First-principles data

cubic VFeBeAl (F4̄3m) / r2SCAN / electrons per atom (filled shells, V 3d) 4.0 / band centre from the valence band top (filled shells, V 3d) -1.97 eV / electrons per atom (filled shells, Fe 3d) 7.0 / band centre from the valence band top (filled shells, Fe 3d) -1.84 eV / electrons per atom (filled shells, Al 3p) 2.3 / band centre from the valence band top (filled shells, Al 3p) -3.73 eV
LiAgCrO4 (I-4), +3.6% uniaxial strain along [001], other dimensions held / G0W0+BSE / binding energy of the lowest direct exciton 1.595 eV / energy of the lowest bright exciton 3.270 eV / onset of strong absorption (10 per μm) 3.449 eV / reflectance at 589 nm 9.601 % / refractive index at 589 nm 1.898
hexagonal NdRhIn (P6̄2m) / r2SCAN / formation energy -0.80 eV/atom
amorphous silicon-carbon (35 at.% Si and 65 at.% C, mass density 2.462 g cm⁻³) / r²SCAN+rVV10 (remark: a learned potential made the glass) / harmonic heat capacity (500 K) 1.07 J/(g K) / harmonic heat capacity (600 K) 1.15 J/(g K)
PdCu2 (I4/mmm) / r2SCAN / unscreened plasma energy of free electrons 6.72 eV / least unscreened plasma energy over polarisations 6.45 eV / plasmonic quality −ε1/ε2 at 633 nm 0.58 / sunlight absorbed by an opaque piece 32 % / daylight through a 10 nm film 28 % / width of hyperbolic range 0.00 eV
monoclinic Ni₂Rh₅Pt₂ (C2/m) / r2SCAN / field gradient Vzz (Ni) -0.73 ×10²¹ V/m² / quadrupole coupling size (Ni) 2.85 MHz / highest NQR line (Ni) 1.42 MHz
cubic MnRuPdGa (F4̄3m) / r2SCAN / interband ε2 (3 eV) 18 / interband ε2 (5 eV) 7.5
trigonal CaCo₂ZnGe₂ (P3̄m1) / r2SCAN / mean Bader charge (Ca) 1.40 e / mean Bader charge (Co) -0.30 e / mean Bader charge (Zn) 0.33 e / mean Bader charge (Ge) -0.56 e
tetragonal Ga₂SiSe (I4̄2d) / HSE06 + SOC / undoped Seebeck coefficient (a, 900 K) -334 μV/K / undoped Seebeck coefficient (c, 900 K) -424 μV/K
trigonal barium borophosphate (P3₂21), absolute temperature 600 K / r2SCAN / lattice thermal conductivity within one 100 nm grain (a) 0.91 W/(m K) / lattice thermal conductivity within one 100 nm grain (b) 0.91 W/(m K) / lattice thermal conductivity within one 100 nm grain (c) 2.9 W/(m K)
Ac2HgO2S2 (P-3m1) / HSE06 / theoretical least direct gap 2.88 eV / theoretical band gap with spin-orbit coupling 2.78 eV / theoretical least direct gap with spin-orbit coupling 2.78 eV
BiMnRuO6 (P42nm) / r²SCAN+U / volume 11.9 Å³/atom
tetragonal Zr₂WSi₂ (P4/mbm) / r2SCAN / shear modulus 117 GPa / Young's modulus 289 GPa
triclinic BaBiO(AsO₄) (P1̄), electron transport / HSE06 + SOC / highest power factor over relaxation time (300 K) 8.8 ×10¹⁰ W/(m K² s) / highest power factor over relaxation time (600 K) 17 ×10¹⁰ W/(m K² s) / highest power factor over relaxation time (900 K) 20 ×10¹⁰ W/(m K² s)
cubic Ir₇Sn (Fm3̄m), uniaxial strain ε = +2.4% along [110] / HSE12 / theoretical band gap 0.00 eV
β-ZnP2 (P21/c), O on P's site, site 4e at 0.08 0.74 0.89 / HSE06 / emission width at 300 K (hole capture at charge -1) 0.34 eV